* Ta3Ni (space group Pm-3n), neutral Ta vacancy, 32-atom cell: r²SCAN average DOS within approximately ±0.4 eV of the Fermi level 0.816 states/eV per atom
* Ti$_3$VC$_3$ (space group Cmcm), neutral titanium vacancy (site 2 of 2), 28-atom supercell: optB88-vdW (remark: doubtful: the average over energy may be far from the value at the Fermi level itself, and can even change the other way) average DOS within approximately ±0.4 eV of the Fermi level 0.549 states/eV per atom
* WCr$_{10}$ (space group C2/m): GGA-PBEsol average DOS within approximately ±0.4 eV of the Fermi level 0.764 states/eV per atom
* TaMo4CN4 (space group P3m1): vdW-DF3-opt2 average DOS within approximately ±0.4 eV of the Fermi level 0.411 states/eV per atom
* Ni$_3$Cu$_2$Pt (space group C2/m): HSE average DOS within approximately ±0.4 eV of the Fermi level 0.289 states/eV per atom, spin polarisation near the Fermi level -14.60 %, max. atomic spin moment m$_s$ 0.995 μ_B
* Ca$_3$Cu$_3$Ga$_6$Sn$_2$Si (space group C2): HSE average DOS within approximately ±0.4 eV of the Fermi level 0.191 states/eV per atom
* TaVIr$_{10}$ (space group Imm2), +3.6% (001) biaxial strain, out-of-plane dimension fixed: GGA-PBEsol average DOS within approximately ±0.4 eV of the Fermi level 0.964 states/eV per atom, strain energy 86.80 meV/atom, average in-plane normal stress (+ tensile, − compressive) 24.70 GPa
* TaNbCo$_6$ (space group P4/mmm), 2/2 superlattice: LDA average DOS within approximately ±0.4 eV of the Fermi level 1.169 states/eV per atom
* Hf$_2$PdAg$_3$ (space group P4mm): optB88-vdW average DOS within approximately ±0.4 eV of the Fermi level 0.431 states/eV per atom
* Zr4SnSe5Te5 (space group P3m1), neutral Se vacancy (site 1 of 5), 45-atom cell: rVV10 average DOS within approximately ±0.4 eV of the Fermi level 0.433 states/eV per atom
* ZrOsFeSn (space group P-43m): AM05 average DOS within approximately ±0.4 eV of the Fermi level 0.390 states/eV per atom
* Pt$_2$CoRu$_5$Al$_8$ (space group I4/mmm): vdW-DF2 average DOS within approximately ±0.4 eV of the Fermi level 0.478 states/eV per atom